DFT results

Pd<sub>2</sub>Cu (#139), neutral V<sub>Pd</sub>
functional: r2SCAN with the RPA's correction
RPA-corrected palladium vacancy formation energy: 1.63 eV